AgTiZn4 [P4/mmm]
functional: r²SCAN
E above hull: 47 meV per atom
cohesive energy E_c: 2.36 eV atom⁻¹
density of states at the Fermi energy: 0.28 per eV per atom
band value of the electronic specific heat coefficient: 3.90 mJ/(mol K²)
theoretical density: 7.73 g cm⁻³

CoNi3Pd [Imm2], -1.2% axial strain in the [001] direction
functional: PBEsol+DMFT
γ_el: 130.70 mJ/(mol K²)

Ga9La11Pd4 [Cmmm]
functional: r²SCAN
E above hull: 45 meV per atom
cohesive energy E_c: 4.28 eV atom⁻¹
density of states at the Fermi energy: 0.55 per eV per atom
band value of the electronic specific heat coefficient: 31.2 mJ/(mol K²)
theoretical density: 7.09 g cm⁻³

ScFeSi, (100) film, about 10 Å thick (on the ordered crystal's own axes)
functional: PBEsol+DMFT
γ_el: 11.667 mJ/(mol K²)

ScAgAl [P-62m]
functional: r²SCAN
E above hull: 31 meV per atom
cohesive energy E_c: 3.88 eV atom⁻¹
density of states at the Fermi energy: 0.33 per eV per atom
band value of the electronic specific heat coefficient: 2.31 mJ/(mol K²)
theoretical density: 5.34 g cm⁻³

RhZn [Pm-3m]
functional: r²SCAN
vibrational contribution to the entropy at 50 K: 5.4 J/(mol K)
vibrational contribution to the entropy at 100 K: 20.4 J/(mol K)
vibrational contribution to the entropy at 200 K: 47.0 J/(mol K)
vibrational contribution to the entropy at 298 K: 65.2 J/(mol K)
vibrational contribution to the entropy at 600 K: 99.0 J/(mol K)
vibrational contribution to the entropy at 1000 K: 124.2 J/(mol K)

CaP3Rh4 [P4/mmm]
functional: r²SCAN
E above hull: 5 meV per atom
cohesive energy E_c: 5.25 eV atom⁻¹
density of states at the Fermi energy: 0.35 per eV per atom
band value of the electronic specific heat coefficient: 6.56 mJ/(mol K²)
theoretical density: 7.56 g cm⁻³

BaCaO6SeSr [F-43m]
functional: r²SCAN
vibrational contribution to the entropy at 50 K: 20 J/(mol K)
vibrational contribution to the entropy at 100 K: 67 J/(mol K)
vibrational contribution to the entropy at 200 K: 154 J/(mol K)
vibrational contribution to the entropy at 298 K: 225 J/(mol K)
vibrational contribution to the entropy at 600 K: 377 J/(mol K)
vibrational contribution to the entropy at 1000 K: 499 J/(mol K)